DFT results

C₁₇H₁₂O₃S (P2₁, monoclinic) / r²SCAN + spin-orbit coupling / magnitude of the valence-band spin splitting 1 meV / energy separation of the spin-split conduction bands 0.00 meV
NaRhTe2 (R-3m) / DFT-HSE06 / calculated band gap 0.71 eV